rock-salt HfC in Fm-3m, +1.5% uniaxial strain along [110] by HSE06 -> lowest optical-branch frequency at the BZ center (negative for an imaginary mode) 397.5 cm-1
Sr2AsCl in R-3m, +3% biaxial strain in the (0001) plane by r²SCAN -> lowest optical-branch frequency at the BZ center (negative for an imaginary mode) 77.27 cm-1, mean clamped-ion dielectric constant 4.997, zero-frequency electronic refractive index (directional average) 2.236
MgNi intermetallic in P4/mmm, No. 123 by SOGGA11 -> lowest optical-branch frequency at the BZ center (negative for an imaginary mode) 247.6 cm-1
Al7P4As3 in R3m, No. 160 by r²SCAN -> lowest optical-branch frequency at the BZ center (negative for an imaginary mode) 49.09 cm-1, mean clamped-ion dielectric constant 7.687, zero-frequency electronic refractive index (directional average) 2.772, Δn (ne − no) 0.001
B11 TiAg, +2.4% uniaxial strain along [110], other dimensions held by MACE-MPA-0 (machine-learned potential) -> lowest optical-branch frequency at the BZ center (negative for an imaginary mode) 77.49 cm-1
magnesium zirconium nitride MgZr3N in Pmmm, No. 47, -3.6% uniaxial strain along [100], other dimensions held by HSE06 -> lowest optical-branch frequency at the BZ center (negative for an imaginary mode) 140.5 cm-1
barium tin sulfide BaSnS3 in C2/m, No. 12 by PET-OMAD-S (machine-learned potential) -> lowest optical-branch frequency at the BZ center (negative for an imaginary mode) 49.65 cm-1
SnBr2 in C2/m, on the lattice of SnCl2 by r2SCAN+rVV10 -> lowest optical-branch frequency at the BZ center (negative for an imaginary mode) 36.58 cm-1
Ca2Sn intermetallic in Fm-3m, No. 225, on the lattice of Ca2Ge by optB86b-vdW -> lowest optical-branch frequency at the BZ center (negative for an imaginary mode) 182.2 cm-1
scandium boride Sc2B in P-3m1, No. 164, on the lattice of Sc2C by LDA -> lowest optical-branch frequency at the BZ center (negative for an imaginary mode) 178.8 cm-1
silver aluminum selenide AgAlSe2 in P42/m, No. 84 by HSE06 -> lowest optical-branch frequency at the BZ center (negative for an imaginary mode) 36.63 cm-1
cadmium mercury zinc selenide CdHg3ZnSe5 in R3m, No. 160 by Stillinger-Weber (force field) -> lowest optical-branch frequency at the BZ center (negative for an imaginary mode) 27.39 cm-1